Crystal  Space group  Functional  Remark  Result
TaFeCo4  P3m1  r²SCAN  -  magnetic moment per formula unit 9.09 μB
ScSe5  Cmcm  r²SCAN+rVV10  -  total magnetic moment 0.00 μB per formula unit
CsRbIn2F6  Pc  r²SCAN+rVV10  -  magnetic moment 0.00 μB/formula unit
Sr12Ga6Sn  Im-3  r²SCAN  -  magnetic moment 4.40 μB/formula unit
ThCrS3  Pnma  TM  not the ground state  total magnetic moment 2.01 μB/formula unit
P2SeS  Cc  r²SCAN+D4  -  magnetic moment 0.00 μB per formula unit
K2MnH4  Pnma  r²SCAN  -  magnetic moment 0.00 μB/formula unit
CsRbNpCl6  P-31c  r²SCAN+rVV10  -  magnetic moment 3.00 μB per formula unit
wurtzite-stannite Cu2HgGeS4  Pmn21  HSE06  -  total magnetic moment 0.00 μB/formula unit
cubic Laves phase UIr2  -  r²SCAN+SOC  -  magnetic moment per formula unit 1.59 μB
CoCu2Al  R-3m  PBEsol  another spin order may be lower  total magnetic moment 1.59 μB per formula unit
SnPoF6  Fm-3m  r²SCAN  -  net magnetic moment 0.00 μB per formula unit
Fr2CsYBr6  I4/m  r²SCAN+rVV10  -  magnetic moment 0.00 μB per formula unit
ThCr2Si2-type LaNi2As2  -  r²SCAN  -  net magnetic moment per f.u. 0.00 μ_B
tetratin triphosphide (Sn4P3)  R-3m  r²SCAN+rVV10  -  total moment μ_tot 0.00 μB per formula unit
Gd2Bi4O9  Ibam  r²SCAN  -  net magnetic moment per f.u. 0.00 μ_B
VAu2  Cmcm  r²SCAN+rVV10  in its own antiferromagnetic order  net moment 0.00 μB/formula unit
cobalt monoaluminide (CoAl)  P63/mmc  PBE  another spin order may be lower  magnetic moment per formula unit 0.60 μB
Fe6GeO8  Cc  r²SCAN  -  magnetic moment 0.00 μB per formula unit
Nb3Co8Zn  R3m  r²SCAN  -  net magnetic moment per f.u. 12.45 μ_B
K6OI4  R-3c  r²SCAN  -  net magnetic moment 0.00 μB/formula unit
Zr2NSe2  R-3m  r²SCAN  -  total magnetic moment 0.00 μB/formula unit
LaRhSb  Pnma  r²SCAN  -  net magnetic moment per f.u. 0.00 μ_B
Hf16AgC12S8  P-3m1  r²SCAN  -  magnetic moment 0.00 μB per formula unit
La5Os3FeO16  P-1  PBE+U  another spin order may be lower  magnetic moment 1.10 μB/formula unit
Ti6Fe7  R-3m  r²SCAN-L  doubtful; another spin order may be lower  total spin moment 7.25 μB per formula unit
Ag4SnSe4  Cmcm  r²SCAN+rVV10  -  magnetic moment 0.00 μB/formula unit
GeNbSbO5  P21  r²SCAN+rVV10  -  magnetic moment 0.00 μB/formula unit
MnCoP4  P2/m  AM05  another spin order may be lower  magnetic moment 0.64 μB per formula unit
double perovskite La2NiPtO6  -  r²SCAN  -  total spin moment 0.00 μB/formula unit
BaYFe2O5  Pmma  r²SCAN+U  -  magnetic moment 0.00 μB/formula unit
Co2Pt2NiAl  P4mm  PBEsol  another spin order may be lower  total spin moment 3.08 μB/formula unit